Calculated properties

Se2Te (P21) by r2SCAN and r2SCAN+rVV10 (remark: signs depend on the cell's orientation) => ionic contribution to the Pockels coefficient r22 19.6 pm/V, ionic contribution to the Pockels coefficient r32 -0.29 pm/V, ionic contribution to the Pockels coefficient r12 4.15 pm/V, ionic contribution to the Pockels coefficient r52 4.25 pm/V, ionic contribution to the Pockels coefficient r61 2.30 pm/V, ionic contribution to the Pockels coefficient r41 1.65 pm/V
B4O7Sr (Pmn21) by r²SCAN (remark: signs depend on the cell's orientation) => ionic contribution to the Pockels coefficient r13 -0.43 pm/V, ionic contribution to the Pockels coefficient r51 -0.19 pm/V, ionic contribution to the Pockels coefficient r23 -0.23 pm/V, ionic contribution to the Pockels coefficient r42 -0.07 pm/V, ionic contribution to the Pockels coefficient r33 -0.49 pm/V
Nd2(C3H2O6)3·6H2O (R32) by r2SCAN and r2SCAN+rVV10 (remark: signs depend on the cell's orientation) => ionic contribution to the Pockels coefficient r11 -0.43 pm/V, ionic contribution to the Pockels coefficient r41 -0.33 pm/V
hexagonal F6K2Si (P63mc) by r²SCAN (remark: signs depend on the cell's orientation) => ionic contribution to the Pockels coefficient r13 -0.24 pm/V, ionic contribution to the Pockels coefficient r51 -0.16 pm/V, ionic contribution to the Pockels coefficient r33 -0.21 pm/V
CdInPSe (R3m) by r2SCAN and r2SCAN+rVV10 (remark: signs depend on the cell's orientation) => ionic contribution to the Pockels coefficient r33 0.43 pm/V, ionic contribution to the Pockels coefficient r22 -0.39 pm/V, ionic contribution to the Pockels coefficient r51 0.00 pm/V, ionic contribution to the Pockels coefficient r13 -0.11 pm/V
AlN3SiSr (P21) by r²SCAN (remark: signs depend on the cell's orientation) => ionic contribution to the Pockels coefficient r22 0.69 pm/V, ionic contribution to the Pockels coefficient r61 -0.05 pm/V, ionic contribution to the Pockels coefficient r41 0.29 pm/V, ionic contribution to the Pockels coefficient r63 0.27 pm/V, ionic contribution to the Pockels coefficient r52 0.24 pm/V, ionic contribution to the Pockels coefficient r32 0.48 pm/V
NaSbP2S6 (P21) by r²SCAN (remark: signs depend on the cell's orientation) => ionic contribution to the Pockels coefficient r22 -6.77 pm/V, ionic contribution to the Pockels coefficient r12 -7.97 pm/V, ionic contribution to the Pockels coefficient r61 -4.07 pm/V, ionic contribution to the Pockels coefficient r52 3.93 pm/V, ionic contribution to the Pockels coefficient r41 1.94 pm/V, ionic contribution to the Pockels coefficient r43 -1.74 pm/V
AgGaO2 (Pna21) by r²SCAN (remark: signs depend on the cell's orientation) => ionic contribution to the Pockels coefficient r33 -3.50 pm/V, ionic contribution to the Pockels coefficient r23 -2.06 pm/V, ionic contribution to the Pockels coefficient r42 -0.13 pm/V, ionic contribution to the Pockels coefficient r13 0.44 pm/V, ionic contribution to the Pockels coefficient r51 1.36 pm/V
CCaFKO3 (P-6m2) by r²SCAN (remark: signs depend on the cell's orientation) => ionic contribution to the Pockels coefficient r22 -2.50 pm/V
berlinite (AlO4P) (P3121) by r²SCAN (remark: signs depend on the cell's orientation) => ionic contribution to the Pockels coefficient r11 -0.03 pm/V, ionic contribution to the Pockels coefficient r41 -0.03 pm/V
H12Li4N6Zn (C2221) by r²SCAN (remark: signs depend on the cell's orientation) => ionic contribution to the Pockels coefficient r63 -1.12 pm/V, ionic contribution to the Pockels coefficient r52 -0.79 pm/V, ionic contribution to the Pockels coefficient r41 -0.48 pm/V
Cu3POSe3 (Cm) by r²SCAN (remark: signs depend on the cell's orientation) => ionic contribution to the Pockels coefficient r31 -1.61 pm/V, ionic contribution to the Pockels coefficient r53 -1.21 pm/V, ionic contribution to the Pockels coefficient r11 0.61 pm/V, ionic contribution to the Pockels coefficient r23 -0.22 pm/V, ionic contribution to the Pockels coefficient r42 2.46 pm/V, ionic contribution to the Pockels coefficient r13 -0.26 pm/V
Cd3ZnTe4 (P-43m) by r2SCAN and r2SCAN+rVV10 (remark: signs depend on the cell's orientation) => ionic contribution to the Pockels coefficient r41 -0.60 pm/V
O9Pb3TiZr2 (Cm) by r²SCAN (remark: signs depend on the cell's orientation) => ionic contribution to the Pockels coefficient r11 -18.1 pm/V, ionic contribution to the Pockels coefficient r51 17.8 pm/V, ionic contribution to the Pockels coefficient r42 12.6 pm/V, ionic contribution to the Pockels coefficient r23 7.14 pm/V, ionic contribution to the Pockels coefficient r33 5.83 pm/V, ionic contribution to the Pockels coefficient r53 5.18 pm/V
Cu4HfS4 (I-42m) by r²SCAN (remark: signs depend on the cell's orientation) => ionic contribution to the Pockels coefficient r41 -0.79 pm/V, ionic contribution to the Pockels coefficient r63 -0.89 pm/V
MoSeTe (R3m) by r2SCAN and r2SCAN+rVV10 (remark: signs depend on the cell's orientation) => ionic contribution to the Pockels coefficient r33 -0.58 pm/V, ionic contribution to the Pockels coefficient r13 -0.13 pm/V, ionic contribution to the Pockels coefficient r22 0.12 pm/V, ionic contribution to the Pockels coefficient r51 -0.11 pm/V
Ca3Na2O9Ta2 (R32) by r²SCAN (remark: signs depend on the cell's orientation) => ionic contribution to the Pockels coefficient r11 -0.77 pm/V, ionic contribution to the Pockels coefficient r41 0.12 pm/V
GeO2 (Pna21) by r²SCAN (remark: signs depend on the cell's orientation) => ionic contribution to the Pockels coefficient r33 -0.28 pm/V, ionic contribution to the Pockels coefficient r23 0.58 pm/V, ionic contribution to the Pockels coefficient r13 0.67 pm/V, ionic contribution to the Pockels coefficient r51 0.30 pm/V, ionic contribution to the Pockels coefficient r42 -0.14 pm/V
CaLa2Se4 (I-42d) by r2SCAN and r2SCAN+rVV10 (remark: signs depend on the cell's orientation) => ionic contribution to the Pockels coefficient r41 -0.29 pm/V, ionic contribution to the Pockels coefficient r63 -0.26 pm/V
ordered CdSe0.25S0.75 (Pmn21) by r2SCAN and r2SCAN+rVV10 (remark: signs depend on the cell's orientation) => ionic contribution to the Pockels coefficient r33 1.22 pm/V, ionic contribution to the Pockels coefficient r23 -0.64 pm/V, ionic contribution to the Pockels coefficient r13 -0.64 pm/V, ionic contribution to the Pockels coefficient r51 -0.58 pm/V, ionic contribution to the Pockels coefficient r42 -0.57 pm/V
AsGa3S3 (Cm) by r²SCAN (remark: signs depend on the cell's orientation) => ionic contribution to the Pockels coefficient r11 0.28 pm/V, ionic contribution to the Pockels coefficient r42 0.40 pm/V, ionic contribution to the Pockels coefficient r33 -0.30 pm/V, ionic contribution to the Pockels coefficient r51 -0.04 pm/V, ionic contribution to the Pockels coefficient r31 -0.09 pm/V, ionic contribution to the Pockels coefficient r23 -0.15 pm/V
ordered InAs0.25P0.75 (Amm2) by r2SCAN and r2SCAN+rVV10 (remark: signs depend on the cell's orientation) => ionic contribution to the Pockels coefficient r42 1.00 pm/V, ionic contribution to the Pockels coefficient r23 1.00 pm/V, ionic contribution to the Pockels coefficient r51 -1.01 pm/V, ionic contribution to the Pockels coefficient r13 -1.02 pm/V, ionic contribution to the Pockels coefficient r33 -0.01 pm/V
BeHgS2 (I-42d) by r²SCAN (remark: signs depend on the cell's orientation) => ionic contribution to the Pockels coefficient r63 -9.20 pm/V, ionic contribution to the Pockels coefficient r41 -1.80 pm/V